DFT results

r2SCAN + SOC predicts that barium iron rhodium arsenide (BaFeRhAs2) (#119) has an orbital moment μL of Fe with magnetisation parallel to [110] of 0.073 μB and an orbital moment μL of Rh with magnetisation parallel to [110] of 0.012 μB.